Computed values

Within r²SCAN, with a whole hole, copper(II) monofluorophosphate in P$\bar{1}$ is found to have an absorption cross-section at the first O K-edge peak with a full core hole of 0.138 Mb, an O K-edge first-peak energy with a full core hole of 530.87 eV, a position of the first maximum in the first derivative of the full-core-hole O K-edge XAS spectrum of 530.2 eV and an O K-edge XANES main peak position with a full core hole of 538.0 eV.

Measurements on Te8O10(PO4)4 (phase not stated) find a formation enthalpy of -5844 kJ/mol (298 K). Within r²SCAN+rVV10, O$_{13}$P$_2$Te$_4$ in P2$_1$/c is found to have a formation energy from the elements of -1.6 eV atom⁻¹.

Zr6IrAu in I4/mmm was studied in r2SCAN, where its L* equals 83, its colour parameter a* equals 0.00, its b* equals 7 and its chroma (C*$_{ab}$) equals 7.

MgNpO$_6$Ru in P$\bar{1}$ was studied in r2SCAN (remark: the magnetic order is undecided), where its net magnetization equals 0.0 μB/atom.

Au$_6$GaGe$_2$ in C2/m was studied in r2SCAN, where its Ge 4s electron count per atom (filled states) equals 1.7, its occupied Ge 4s band center relative to the Fermi level equals -8.37 eV, its Ge 4p electron count per atom (filled states) equals 2.7 and its occupied Ge 4p band center relative to the Fermi level equals -3.88 eV.

Within r²SCAN+rVV10 shifted to the HSE06 gap, cesium tetrachloroplatinate(II) in P4/mmm is found to have a real part of the refractive index at 589 nm with the electric field perpendicular to c of 1.77 and a refractive index n$_c$ at 589 nm of 1.64.

Mg2Al3MoS8 in R-3m was studied in r2SCAN, where its m$_e$* equals 1.10 m0.

Within PET-OMat-S (machine-learned potential), CrGaAl2 in I4/mmm is found to have a Hill shear modulus of 75.64 GPa, an E$_{Hill}$ of 184.4 GPa, a Poisson's ratio (Voigt–Reuss–Hill average) of 0.219, a longitudinal wave velocity of the polycrystalline aggregate of 6.456 km s⁻¹, a v$_t$ (polycrystal) of 3.874 km s⁻¹ and an elastic Debye temperature θ$_D$ of 523.6 K.